First-principles data

Ge on Sb's site in Ba2AgSb (Fm-3m) was studied in r2SCAN+rVV10 with HSE06 band edges, where its transition level above valence band (0/-1) equals 0.00 eV and its transition level below conduction band (0/-1) equals 0.47 eV.
Ti4Mn5FeSi2 (P2/m) (double counting: fixed, bands: pbesol, kelvin: 600) was studied in PBEsol+DMFT at 600 K with a fixed double counting, where its magnetic ions' share of the states at the poorer edge of the gap by DMFT, taken as 0 if there is no gap or a wide band sets it equals 0.00 %.
Hf5Tl2Te2 (I4/mmm) was studied in r2SCAN+rVV10, where its volume equals 24.6 Å³ per atom.
Within r²SCAN, Ti5TaIn4 (P4/mmm) is found to have a states at the Fermi level per eV per atom of its element (Ti 3d) of 0.92, a states at the Fermi level per eV per atom of its element (Ta 5d) of 0.70, a states at the Fermi level per eV per atom of its element (In 5s) of 0.012 and a states at the Fermi level per eV per atom of its element (In 5p) of 0.17.
InMoO4 (Cmmm) was studied in r2SCAN+U, where its elastic constant (C44) equals 66.6 GPa, its elastic constant (C55) equals 125 GPa and its elastic constant (C66) equals 36.0 GPa.
Within r2SCAN with HSE06 band edges, the point defect Mg_Cu in Cu6Zn3As4S12 (R3) (Wyck. 9b, frac. coords. 0.04 0.59 0) (remark: further charges may be stable) is found to have an emission width at 300 K (hole capture at charge -1) of 0.29 eV.
Within r²SCAN, a (101) slab of V2CrGe (P42/mmc) (outermost layer 2 Ge, subsurface VCr and, on the other side, outermost layer VCr, subsurface 2 V) is found to have a mean surface energy of 2.48 J/m² and a mean tensile surface stress averaged over directions of 1.1 N/m.
Ca4AgAu5 (P4/mmm) was studied in r²SCAN, where its reflectance (450 nm) equals 48 %, its reflectance (550 nm) equals 58 %, its reflectance (633 nm) equals 63 % and its reflectance (650 nm) equals 63 %.
RhRuF6 (P312) was studied in r2SCAN shifted to the HSE06 gap, where its computed onset above band gap equals 0.04 eV, its onset of direct absorption at 10 per μm equals 2.62 eV, its direct absorption at 589 nm equals 0.00 per μm and its efficiency of an ideal solar cell 0.5 μm thick by direct absorption equals 11.4 %.
Within r²SCAN, Fr2RaZn3F12 (R-3m) is found to have a field gradient Vzz (Fr) of -12.3 ×10²¹ V/m², a field gradient's asymmetry (Fr) of 0.00, a field gradient Vzz (Ra) of 9.69 ×10²¹ V/m², a field gradient's asymmetry (Ra) of 0.00, a field gradient Vzz (Zn) of 2.19 ×10²¹ V/m² and a field gradient's asymmetry (Zn) of 0.83.
Within HSE, the Ga2AsP(112) [zincblende (110)]/AlGaAs2(112) [zincblende (110)] heterointerface, fit 3 (remark: not checked against measurements) is found to have a valence offset (film less substrate) of 0.04 eV and a conduction offset (film less substrate) of 0.04 eV.
LiSr2US5 (Cmc21) was studied in r²SCAN, where its sizes of spin moments (with spin-orbit coupling, U) equals 1.06 μB.
Within r²SCAN, In4B9Se9 (P-1) is found to have a computed band gap of 1.45 eV.
B impurity on a mixed (Ge,Si) site at the interface between PtSi(110) and Si0.5Ge0.5(111) (1.25×10¹⁴/cm²) was studied in HSE (remark: the Fermi level reaches a band edge; an idealized interface; the same calculation in r2SCAN failed its lab check), where its electron barrier equals 1.00 eV and its hole barrier equals -0.08 eV.
Ra4CaU3O12 (C2/m) was studied in r2SCAN+U shifted to the HSE06 gap, where its computed onset above band gap equals 0.00 eV, its onset of direct absorption at 10 per μm equals 2.16 eV, its direct absorption at 589 nm equals 6.1 per μm and its efficiency of an ideal solar cell 0.5 μm thick by direct absorption equals 18.1 %.
Within r²SCAN, MnFeCo2Al4 (Imm2) is found to have a shear modulus of 88 GPa and a Young's modulus of 218 GPa.
Within r²SCAN, Rb2NaCoH6 (P-3m1) (remark: doubtful) is found to have a mean electron mass of 1.21 electron masses.
Within HSE, a (100) slab of CaRh2Ge2 (P4/nmm) (film thickness 8.4 Å) (remark: doubtful: it includes the strain energy of another functional's geometry) is found to have a surface energy of 1.21 J/m².
Sc on Si's site next to a vacancy of Si in 4H-SiC (P63mc) was studied in r²SCAN (remark: Sc_Si–v_Si(-3) can rearrange into a lower defect; Sc_Si–v_Si can rearrange into a lower defect; v_Si can rearrange into a lower defect), where its binding energy (positive if they attract) (Sc_Si(-1) + v_Si(-2) → Sc_Si–v_Si(-3)) equals -0.67 eV.
Within r²SCAN, RbKCdH4 (Cmcm) is found to have a mean Bader basin volume (Rb) of 30.4 Å³, a mean Bader basin volume (K) of 24.0 Å³, a mean Bader basin volume (Cd) of 27.5 Å³ and a mean Bader basin volume (H) of 15.2 Å³.
CaTiGeO5 (C2/c) was studied in r²SCAN, where its distance to the next valence band equals 0.00 eV.
Within HSE, Sn2GeTe3 (P-3m1) is found to have a computed band gap of 0.28 eV.
Within DFT-LDA, RuCo3NiAg3 (P1) (P1 configuration, 43% heteroatomic pairs) (remark: doubtful: it includes the strain energy of another functional's geometry) is found to have an energy of formation of 0.36 eV per atom.
Be4Si2O7(OH)2 (Cmc21) was studied in HSE, where its computed band gap equals 7.82 eV.